{"formula": "Pb4CdSTe4", "sg": "No. 166", "xc": "r2SCAN", "cell volume V (hexagonal axes, 30 atoms) [Å³]": 950.4}
{"formula": "Cu2CdSnS2Se2", "sg": "No. 1", "xc": "r2SCAN", "cell volume [Å³]": 182.6, "number of atoms in the cell": 8}
{"formula": "In2CO", "sg": "No. 122", "xc": "SOGGA", "conventional cell volume (Z = 4) [Å³]": 258.2}
{"formula": "YZrN2", "sg": "No. 123", "xc": "r2SCAN", "conventional cell volume (Z = 1) [Å³]": 52.75}
{"formula": "CoIr2Si2", "sg": "No. 164", "xc": "MACE-MPA-0 (machine-learned potential)", "cell volume (Z = 1) [Å³]": 67.81}
{"formula": "HfMoZr2S8", "sg": "No. 12", "xc": "PBE", "volume of the unit cell [Å³]": 537.0, "number of atoms in the cell": 24, "volume per atom [Å³]": 22.38}
{"formula": "MoF6", "sg": "No. 162", "xc": "rev-vdW-DF2", "volume of the unit cell [Å³]": 100.6, "number of atoms in the cell": 7}
{"formula": "Zn11SnTe8Se4", "sg": "No. 1", "xc": "r²SCAN+rVV10", "unit cell volume [Å³]": 645.1, "number of formula units Z": 1}
{"formula": "Sc3Te4", "sg": "No. 220", "xc": "PBEsol", "unit-cell volume [Å³]": 692.5, "number of formula units Z": 4}
{"formula": "K2PbTe2", "sg": "No. 15", "xc": "r²SCAN+rVV10", "cell volume (20 atoms) [Å³]": 846.0, "volume per atom [Å³]": 42.30}
{"formula": "PbSiC2", "sg": "No. 156", "xc": "LDA", "unit cell volume (Z = 2) [Å³]": 106.8}
{"formula": "K2Ca2AsP", "sg": "No. 99", "xc": "r²SCAN+rVV10", "conventional cell volume [Å³]": 190.7, "number of formula units Z": 1, "volume per atom [Å³]": 31.78}
{"formula": "MgTiO3", "sg": "No. 99", "xc": "vdW-DF", "unit cell volume (5 atoms) [Å³]": 66.24}
{"formula": "Ga2NP", "sg": "No. 156", "xc": "PBEsol", "volume of the unit cell (Z = 1) [Å³]": 62.08, "volume per atom [Å³]": 15.52}
{"formula": "BiSb3Se6", "sg": "No. 160", "xc": "PET-OMat-S+D3(BJ) (machine-learned potential)", "volume of the conventional unit cell (hexagonal axes, Z = 3) [Å³]": 806.8}
{"formula": "Zr3Ti3Sn2Pb", "sg": "No. 189", "xc": "r²SCAN+SOC", "unit cell volume [Å³]": 189.5, "number of formula units Z": 1, "volume per atom [Å³]": 21.05}